Computed values

Ca2BiO2(AsO4) (Cmc21), Sn(Bi) center by r2SCAN with HSE06 band edges → emission width at 300 K (hole capture at charge -1) 0.63 eV
Sr3GeO5 (P4/ncc), Ni(Ge) center by r2SCAN with HSE06 band edges (remark: further charges may be stable) → emission width at 300 K (hole capture at charge -2) 0.65 eV
stillwellite-type BaBPO5, Ge(B) center by r2SCAN with HSE06 band edges (remark: further charges may be stable) → emission width at 300 K (hole capture at charge 0) 0.98 eV
Mg2HgTe3 (Cc), Ni(Mg) center, position 4a, x/a = 0, y/b = 0.08, z/c = 0 by r2SCAN+rVV10 with HSE06 band edges → emission width at 300 K (hole capture at charge -1) 0.24 eV
Bi2Si3O9 (P63/m), Sm(Bi) center by r2SCAN with HSE06 band edges → emission width at 300 K (electron capture at charge +1) 0.75 eV
AgAl3As2Te2 (P-4m2), V(Te) center by r2SCAN+rVV10 with HSE06 band edges (remark: further charges may be stable) → emission width at 300 K (electron capture at charge 0) 0.25 eV
Ag2Al2TeS3 (C2), V(Ag) center by r2SCAN with HSE06 band edges (remark: further charges may be stable) → emission width at 300 K (electron capture at charge 0) 0.29 eV
ordered In0.75Al0.25P (P-43m), V(In) center by r2SCAN with HSE06 band edges → emission width at 300 K (electron capture at charge -1) 0.24 eV
RbBS3 (P21/c), Br on S's site, site 4e at 0.06 0.7 0.87 by r2SCAN with HSE06 band edges (remark: further charges may be stable) → emission width at 300 K (electron capture at charge +1) 0.64 eV
LaVO4 (P21/c), Vac(O) center, crystallographic site 4e, x/a = 0.39, y/b = 0.22, z/c = 0.12 by r2SCAN with HSE06 band edges (remark: further charges may be stable) → emission width at 300 K (hole capture at charge +1) 0.65 eV
4H-SiC, Ta(Si) center, position 2a, x/a = 0, y/b = 0, z/c = 0 by DD-RSH-CAM (remark: further charges may be stable) → emission width at 300 K (hole capture at charge 0) 0.42 eV
BaTi2F10 (C2/c), Y on Ba's site by r2SCAN with HSE06 band edges (remark: further charges may be stable) → emission width at 300 K (hole capture at charge 0) 0.75 eV
Na6MgS4 (P63mc), Li on Mg's site by r2SCAN with HSE06 band edges → emission width at 300 K (electron capture at charge 0) 0.52 eV
ordered MgTe0.5Se0.5 (P3m1), Se(i) center by r2SCAN+rVV10 with HSE06 band edges → emission width at 300 K (electron capture at charge -1) 0.53 eV
cubic ZnS, C(S) center by DD-RSH-CAM (remark: further charges may be stable) → emission width at 300 K (electron capture at charge 0) 0.48 eV
BaGaF5 (P212121), F vacancy, site 4a at 0.12 0.65 0.17 by r2SCAN with HSE06 band edges (remark: further charges may be stable) → emission width at 300 K (hole capture at charge -1) 0.91 eV